Simulation summary

DFT-PBEsol predicts that AuHg4 (No. 87) (remark: doubtful: it relaxed to a cell whose proportions differ from the given one's by over 8%) has a conventional cell volume of 219.3 Å³ and a number of atoms in the cell of 10. DFT-r2SCAN gives Sr3CaO4 (Pm-3m) a conventional cell volume of 131.2 Å³ and a number of formula units Z of 1. r2SCAN+U gives K2CrF5 (No. 15) a conventional cell volume of 489.0 Å³ and a number of formula units Z of 4. vdW-DF-cx predicts that ZnSiN2 (No. 187) has a conventional cell volume (4 atoms) of 46.21 Å³. DFT-r2SCAN predicts that RbKNaP (P63mc) has a conventional cell volume of 257.4 Å³ and a number of formula units Z of 2. r2SCANh gives K4TiMn2As4 (No. 121) a conventional cell volume of 606.1 Å³ and a number of atoms in the cell of 22. DFT-PBEsol gives HfTaCrN3 (No. 44) a conventional cell volume (12 atoms) of 122.4 Å³. MS-PBEl predicts that MgInGa4O8 (No. 216) has a conventional cell volume (56 atoms) of 642.0 Å³ and a volume per atom of 11.46 Å³. r2SCAN+rVV10 gives WSTe (No. 160) a conventional cell volume (hexagonal axes, 9 atoms) of 194.6 Å³. DFT-r2SCAN gives LiCa7Te8F48 (I4mm) a conventional cell volume of 2541 Å³ and a number of atoms in the cell of 128. r2SCAN+rVV10 predicts that Li2Si5O11 (No. 14) has a conventional cell volume of 968.4 Å³ and a number of formula units Z of 4. MACE-MPA-0 (machine-learned potential) predicts that SrZn2Si2 (No. 44) has a conventional cell volume of 197.2 Å³ and a number of atoms in the cell of 10. DFT-r2SCAN gives Li2Mn3N3 (Pmmn) a conventional cell volume of 184.2 Å³ and a number of formula units Z of 2. vdW-DF predicts that Sc3Ni4Zn2 (No. 12) has a conventional cell volume of 281.8 Å³, a number of atoms in the cell of 18 and a volume per atom of 15.66 Å³. DFT-HSE06 gives Rb2MnF4 (I4/mmm) (remark: not the ground state) a conventional cell volume of 253.5 Å³ and a number of formula units Z of 2. DFT-r2SCAN gives LaO(O2) (P-4m2) a conventional cell volume (8 atoms) of 114.4 Å³.